First-principles data

| compound | space group | case | theory | remark | result |
|---|---|---|---|---|---|
| tetragonal AgNiTi | I4mm, No. 107 | - | r2SCAN meta-GGA | - | formation energy from the elements -0.15 eV/atom |
| cubic ScAl3(100) grown on SiC(110) [F-43m] | - | - | r2SCAN+rVV10 | this method failed a lab check: work of separation | work of separation 2.77 J/m2 |
| rhombohedral WTe2 | R3m, No. 160 | - | r2SCAN with spin–orbit coupling | The undoped crystal's own electrons and holes change the coefficient by 10 μV/K or more up to 10¹⁹ per cm³ at 900 K, and the second set's often at heavier doping and lower temperature too. Those values hang on the gap, and on giving electrons and holes the same relaxation time. r2SCAN usually makes a gap too narrow. HSE06 gives these bands a gap of 0.96 eV | intrinsic Seebeck coefficient at 600 K with DOS scattering 130 μV/K; intrinsic Seebeck coefficient at 900 K with DOS scattering 98 μV/K |
| Li2CaHfF8 | I-4 | - | r2SCAN meta-GGA | - | frequency of the strongest IR mode 448 cm-1; intensity of the strongest IR band 931 km/mol; total integrated IR intensity 3556 km/mol; wavenumber of the highest-lying longitudinal polar phonon 602 cm-1 |
| RbLiF2 | C2/c | - | r2SCAN shifted to the HSE06 gap | - | n∞ 1.41; clamped-ion dielectric permittivity ε(∞) 1.99; refractive index at 589 nm 1.42; Δn(λ → ∞) 0.006; optical birefringence at 589 nm 0.006; Abbe no. 100 |
| rock salt RaO | - | - | r2SCAN meta-GGA | - | convex hull distance ΔE_hull 0.0 meV/atom; cohesive energy of the solid 4.68 eV/atom; density 8.54 g/cm^3; DFT+SOC formation energy -2.532 eV/atom |
| cubic Ru2LiSi(110) surface | Fm-3m, No. 225 | - | r2SCAN meta-GGA | - | E_surf 1.94 J/m2 |
| rhombohedral Ga2Pd2Mg2Ba | R-3m, No. 166 | - | r2SCAN meta-GGA | - | unscreened free-electron (Drude) plasma energy 4.84 eV; lowest principal unscreened plasma frequency 2.94 eV; ħω of the lowest plasmon 11.23 eV; quasi-static Q_LSPR (−ε1/ε2) at 633 nm 0.90; absorptance averaged over the solar spectrum in the opaque limit 36 %; visible transmittance T_vis at a film thickness of 10 nm 49 % |
| hexagonal Ni6CaGe4 | P-6m2, No. 187 | - | r2SCAN meta-GGA | - | number of 3d electrons per nickel atom in filled states 8.9; occupied Ni 3d band centre relative to EF -2.22 eV; number of 4s electrons per germanium atom in filled states 1.5; occupied Ge 4s band centre relative to EF -9.50 eV; number of 4p electrons per germanium atom in filled states 3.2; occupied Ge 4p band centre relative to EF -4.07 eV |
| tetragonal AlAuSe2 | P42/m, No. 84 | valence-band holes | HSE06 with spin–orbit coupling | - | maximum S²σ/τ at 300 K 7.6 ×10¹⁰ W/(m K² s); maximum S²σ/τ at 600 K 18 ×10¹⁰ W/(m K² s); maximum S²σ/τ at 900 K 25 ×10¹⁰ W/(m K² s) |
| Gd2O2(SeO4) | I-42m | - | r2SCAN meta-GGA | - | in-plane (ab) electron effective mass 0.70 m0; electron effective mass along the c axis 0.91 m0 |
| orthorhombic Cu2GeS3 | Imm2, No. 44 | uniaxial ε_[010] = -2.25%, ε⊥ = 0 | r2SCAN meta-GGA | without LO-TO splitting | top zone-centre optical mode 414 cm-1 |
| RhAl7 | Fm-3m | - | r2SCAN meta-GGA | - | C_abs/V of a small sphere in water (400–700 nm) 9.1 μm²/μm³; C_abs/V of a small sphere in water (700–1350 nm) 2.3 μm²/μm³ |
| rhombohedral Cr3Al2CoS8 | R3m, No. 160 | absolute temperature 300 K | r2SCAN meta-GGA | - | frequency below which phonons contribute 50% of κL 60 cm-1; frequency below which phonons contribute 90% of κL 138 cm-1 |
| monoclinic Bi4Zn2Ba3 | C2/m, No. 12 | - | r2SCAN+rVV10 | - | volume 33.8 A^3/atom |
| rhombohedral In2RuNiLa6 | R-3, No. 148 | - | r2SCAN meta-GGA | - | formation energy from the elements -0.39 eV/atom |